With r²SCAN, we obtain for Be<sub>2</sub>Bi<sub>4</sub>GeSn (I-4, No. 82) a conventional cell volume (16 atoms) of 472.1 Å³.

With r2SCAN+rVV10, we obtain for AsCd<sub>2</sub>Cl<sub>2</sub> (P2<sub>1</sub>/c, No. 14) a conventional cell volume of 509.4 Å³ and a number of atoms in the cell of 20.

Calculations on CdNi<sub>6</sub>Ta (P4/mmm, No. 123) with r²SCAN yield a conventional cell volume (Z = 1) of 98.20 Å³.

With WC, we obtain for rock-salt LaN (Fm-3m) a conventional cell volume of 145.1 Å³ and a number of atoms in the cell of 8.

With PBE, we obtain for ordered ZnS<sub>0.6</sub>Se<sub>0.4</sub> (R3m, No. 160) a conventional cell volume (hexagonal axes) of 645.6 Å³, a number of atoms in the cell of 30 and a volume per atom of 21.52 Å³.

With r2SCAN+rVV10, we obtain for tin diselenide (SnSe<sub>2</sub>) (I-42d, No. 122) a conventional cell volume of 368.8 Å³ and a number of atoms in the cell of 12.

Calculations on inverse spinel magnesium gallate (Imma, No. 74) with r²SCAN yield a conventional cell volume (Z = 4) of 283.4 Å³.

With HSE06+D3, we obtain for F<sub>4</sub>LiMn (P2<sub>1</sub>/c, No. 14) a conventional cell volume (Z = 2) of 129.6 Å³.

Calculations on gadolinium oxychloride (GdOCl) (R-3m, No. 166) with r2SCAN+rVV10 yield a conventional cell volume (hexagonal axes) of 357.5 Å³ and a number of atoms in the cell of 18.

With r²SCAN, we obtain for Ba<sub>2</sub>Ga<sub>5</sub>Pt<sub>3</sub> (Ibam, No. 72) a conventional cell volume (Z = 4) of 843.6 Å³.

With GFN1-xTB (tight binding), we obtain for GaAl4P4Sb (R3m) a conventional cell volume (hexagonal axes) of 667.2 Å³ and a number of formula units Z of 3.

Calculations on AtBr<sub>3</sub>Si (Pmn2<sub>1</sub>, No. 31) with PET-MAD-S 1.6+D3(BJ) (machine-learned potential) yield a conventional cell volume (10 atoms) of 366.9 Å³.

Calculations on InPt<sub>2</sub>Te<sub>3</sub> (P-3m1, No. 164) with LDA yield a conventional cell volume of 140.0 Å³ and a number of formula units Z of 1.

Calculations on rubidium pentafluoroaluminate (Rb<sub>2</sub>AlF<sub>5</sub>) (P4/mmm, No. 123) with r²SCAN yield a conventional cell volume of 144.2 Å³ and a number of atoms in the cell of 8.

Calculations on AlInLaN<sub>3</sub> (P3m1, No. 156) with PET-MAD-S 1.6 (machine-learned potential) yield a conventional cell volume of 77.01 Å³, a number of formula units Z of 1 and a volume per atom of 12.84 Å³.

With PBEsol, we obtain for LiMgSn (F-43m, No. 216) a conventional cell volume (12 atoms) of 256.9 Å³.

Calculations on NORe (R3m, No. 160) with PBE yield a conventional cell volume (hexagonal axes, 9 atoms) of 117.5 Å³.

Calculations on ErPt<sub>7</sub> (Fm-3m, No. 225) with r²SCAN yield a conventional cell volume (32 atoms) of 513.6 Å³.

Calculations on Ge<sub>2</sub>IrNi<sub>2</sub>Pd (P4mm, No. 99) with MACE-MPA-0 (machine-learned potential) yield a conventional cell volume of 81.34 Å³, a number of atoms in the cell of 6 and a volume per atom of 13.56 Å³.

With r²SCAN, we obtain for pyrochlore Ca<sub>2</sub>O<sub>7</sub>Ru<sub>2</sub> a conventional cell volume (Z = 8) of 1060 Å³.

Calculations on AlGa<sub>3</sub>Mn<sub>3</sub>Pd<sub>9</sub> (P4/mmm, No. 123) with r²SCAN yield a conventional cell volume of 233.1 Å³, a number of formula units Z of 1 and a volume per atom of 14.57 Å³.

Calculations on CsOS<sub>2</sub>V<sub>2</sub> (P4/mmm, No. 123) with HSE06 yield a conventional cell volume of 120.1 Å³ and a number of formula units Z of 1.

Calculations on IrNb<sub>3</sub> (Pm-3n, No. 223) with RPBE yield a conventional cell volume (8 atoms) of 139.8 Å³.

Calculations on As<sub>4</sub>Pd<sub>4</sub>Ti<sub>3</sub> (I-42m, No. 121) with r²SCAN yield a conventional cell volume (Z = 2) of 407.2 Å³.

With r²SCAN, we obtain for Co3RuCu2Al6 (I4mm) a conventional cell volume of 292.0 Å³, a number of atoms in the cell of 24 and a volume per atom of 12.17 Å³.

With r²SCAN, we obtain for Sc3Zr2S4 (P-3m1) a conventional cell volume of 167.0 Å³ and a number of atoms in the cell of 9.

Calculations on Cl<sub>8</sub>Li<sub>6</sub>Mn (Fm-3m, No. 225) with r²SCAN yield a conventional cell volume of 1083 Å³, a number of formula units Z of 4 and a volume per atom of 18.04 Å³.

With PET-OMat-S (machine-learned potential), we obtain for GeNi<sub>3</sub> (Pmmn, No. 59) a conventional cell volume (Z = 2) of 90.93 Å³.

Calculations on CrCu<sub>3</sub>Pt<sub>4</sub> (I4/mmm, No. 139) with MACE-MPA-0 (machine-learned potential) yield a conventional cell volume (16 atoms) of 224.4 Å³.

Calculations on ReSSe (P-6m2, No. 187) with LDA yield a conventional cell volume (6 atoms) of 104.8 Å³.

Calculations on Ca<sub>2</sub>HgSb (Fm-3m, No. 225) with PBEsol yield a conventional cell volume of 430.9 Å³ and a number of formula units Z of 4.

Calculations on β-hafnium nitride bromide with r2SCAN+rVV10 yield a conventional cell volume (hexagonal axes) of 327.9 Å³ and a number of formula units Z of 6.